DFT results

Na3Hg2 [P42/mnm] was studied in r2SCAN meta-GGA, where its wavelength (dip in reflectance) equals 400 nm and its reflectance (dip in reflectance) equals 28 %. Within r2SCAN meta-GGA, monoclinic La$_6$Ga$_2$N [No. 12] is found to have a wavelength (dip in reflectance) of 600 nm and a reflectance (dip in reflectance) of 55 %. Within r2SCAN meta-GGA, tetragonal VCoNiGa [No. 119] is found to have a wavelength (dip in reflectance) of 460 nm and a reflectance (dip in reflectance) of 50 %. Within r2SCAN meta-GGA, tetragonal BaTiRuP$_2$ [No. 119] is found to have a wavelength (dip in reflectance) of 470 nm and a reflectance (dip in reflectance) of 35 %. orthorhombic BiPt$_3$O$_6$ [No. 65] was studied in r2SCAN meta-GGA, where its wavelength (dip in reflectance) equals 510 nm and its reflectance (dip in reflectance) equals 28 %. ZrSbS4 [C2/m] was studied in r²SCAN+rVV10, where its wavelength (dip in reflectance) equals 420 nm and its reflectance (dip in reflectance) equals 22 %. rhombohedral Tl$_3$InSn$_3$S$_8$ [No. 166] was studied in r²SCAN+rVV10, where its wavelength (dip in reflectance) equals 510 nm and its reflectance (dip in reflectance) equals 26 %. Within r2SCAN meta-GGA, tetragonal Hf$_4$RhAg [No. 123] is found to have a wavelength (dip in reflectance) of 670 nm and a reflectance (dip in reflectance) of 49 %. ScZrIr6 [P4/mmm] was studied in r2SCAN meta-GGA, where its wavelength (dip in reflectance) equals 460 nm and its reflectance (dip in reflectance) equals 45 %. Within r2SCAN meta-GGA, CsNaAu [I4/mmm] is found to have a wavelength (dip in reflectance) of 560 nm and a reflectance (dip in reflectance) of 7 %. Nb2Ru5GeB2 [P4/mbm] was studied in r2SCAN meta-GGA, where its wavelength (dip in reflectance) equals 430 nm and its reflectance (dip in reflectance) equals 52 %. Within r2SCAN meta-GGA, cubic TaRuPtCu [No. 216] is found to have a wavelength (dip in reflectance) of 570 nm and a reflectance (dip in reflectance) of 48 %. Within r2SCAN meta-GGA, CaPtSn3 [I4mm] is found to have a wavelength (dip in reflectance) of 700 nm and a reflectance (dip in reflectance) of 54 %. YIr2B2 [Fddd] was studied in r2SCAN meta-GGA, where its wavelength (dip in reflectance) equals 690 nm and its reflectance (dip in reflectance) equals 33 %. Within r2SCAN meta-GGA, orthorhombic SmIrIn$_2$ [No. 63] is found to have a wavelength (dip in reflectance) of 490 nm and a reflectance (dip in reflectance) of 48 %. orthorhombic Y$_2$BiTeO$_8$ [No. 65] was studied in r2SCAN meta-GGA, where its wavelength (dip in reflectance) equals 420 nm and its reflectance (dip in reflectance) equals 10 %.